First-principles data

r2SCAN+rVV10 run on monoclinic C6H4KNO3 (space group P2_1/c) finished: potassium electric field gradient (V_zz) = 1.52 ×10²¹ V/m², K-site field-gradient asymmetry parameter = 0.76, magnitude of C_Q(K) = 2.22 MHz, highest NQR transition frequency for K = 1.21 MHz, nitrogen electric field gradient (V_zz) = -2.23 ×10²¹ V/m², N-site field-gradient asymmetry parameter = 0.97
r2SCAN run on orthorhombic Hf2CuGe4 (space group Cmcm) finished: elastic tensor component C44 = 87.9 GPa, elastic tensor component C55 = 104 GPa, elastic tensor component C66 = 87.6 GPa
r2SCAN run on hexagonal CrP (space group P-6m2) finished: imaginary dielectric function ε_2 (interband only) at 3 eV = 14, imaginary dielectric function ε_2 (interband only) at 5 eV = 17
r2SCAN+rVV10 run on film of F-43m BN (100) on Pbca PdS2 (001) finished: work of separation (WoS) = 0.995 J/m², shortest interfacial contact distance = 1.84 Å, interface dipole = -0.304 eV